Nb₂O₅ [No. 2] (8 GPa) was studied in LDA, where its hole effective mass (harmonic mean over directions) equals 1.024 m_0.

Within r²SCAN, Ge₃InIr₄La₂ [No. 115] is found to have a 5d orbital population per La atom (occupied states) of 2.1, a centre of gravity of the occupied La 5d states with respect to the Fermi energy of -2.86 eV, a 4f orbital population per La atom (occupied states) of 0.2, a centre of gravity of the occupied La 4f states with respect to the Fermi energy of -1.95 eV, a 5d orbital population per Ir atom (occupied states) of 8.1 and a centre of gravity of the occupied Ir 5d states with respect to the Fermi energy of -2.83 eV.

Within r²SCAN with HSE06 band edges, O incorporated on the As sublattice in AsIrSb [No. 14] (at the defect's most favorable μ limit) is found to have a midgap formation energy of 2.26 eV.

Within r²SCAN, Al₃La₂Ru [No. 194] is found to have a R at λ = 450 nm of 57 %, a R at λ = 550 nm of 56 %, a R at λ = 633 nm of 55 % and a R at λ = 650 nm of 56 %.

IrLa₃Pt [No. 12] was studied in r²SCAN, where its 5d orbital population per La atom (occupied states) equals 2.0, its centre of gravity of the occupied La 5d states with respect to the Fermi energy equals -2.35 eV, its 4f orbital population per La atom (occupied states) equals 0.2, its centre of gravity of the occupied La 4f states with respect to the Fermi energy equals -2.46 eV, its 5d orbital population per Ir atom (occupied states) equals 8.0 and its centre of gravity of the occupied Ir 5d states with respect to the Fermi energy equals -2.68 eV.

Co₃FeP₄ [No. 6] was studied in r²SCAN, where its formation enthalpy equals -0.50 eV/atom.

O₄OsRb₂ [No. 121] was studied in LDA (remark: doubtful: it includes the strain energy of another functional's geometry), where its formation enthalpy equals -1.54 eV/atom.

Within r²SCAN, C₂FLa₂ [No. 15] is found to have a N_5d(EF) of La in states/(eV·La atom) of 0.28, a N_4f(EF) of La in states/(eV·La atom) of 0.072, a N_2p(EF) of C in states/(eV·C atom) of 0.18 and a N_2p(EF) of F in states/(eV·F atom) of 0.014.

BaGe₂Ni [No. 63] (with the lattice vectors of BaNiSn₂) was studied in PBEsol, where its incompressibility equals 23 GPa.

Within r²SCAN, B₅K₂NaO₁₀Zn [No. 15] is found to have a ⟨V_Bader⟩(K) of 20.4 Å³, a ⟨V_Bader⟩(Na) of 9.4 Å³, a ⟨V_Bader⟩(Zn) of 10.9 Å³, a ⟨V_Bader⟩(B) of 1.7 Å³ and a ⟨V_Bader⟩(O) of 17.4 Å³.

As₅Ga₇Se₃ [No. 198] was studied in r²SCAN+rVV10, where its G equals 37 GPa and its elastic modulus (E) equals 92 GPa.

Tc(101̄1) deposited on Cu(111), lattice match 4 was studied in r²SCAN+rVV10, where its work of separation equals 4.15 J/m2, its d_min (film–substrate) equals 2.46 Å and its work function difference (Tc minus Cu) equals -0.0503 eV.